Computed values

formula & symmetry & functional & average surface energy of the equilibrium crystal shape from slabs relaxed with a machine-learned potential rather than DFT [J/m^2] & percentage area of the dominant form in the equilibrium habit, from slabs optimised with a machine-learned interatomic potential and not DFT [%] & equilibrium crystal shape (ECS) flatness (slabs relaxed by ML potential, not DFT) & equilibrium morphology elongation (slabs optimised with an ML potential, not with DFT) & equilibrium morphology sphericity (slabs optimised by ML potential, not by DFT) \\
\hline
NaLiZnB2O5 & P-1 & a learned potential, on slabs that it relaxed and DFT didn't & 0.42 & 49 & 1.7 & 1.49 & 0.78 \\
stannite-type SnHgCu$_2$Te$_4$ & - & a learned potential, on slabs that it relaxed and DFT didn't & 0.46 & 24 & 1.21 & 1 & 0.96 \\